Formula & Space group & Functional & Unit cell volume [Å³] & Number of formula units Z \\
\hline
alpha-As$_{2}$Te$_{3}$ & C2/m, #12 & r2SCAN+D4 & 589.3 & 4 \\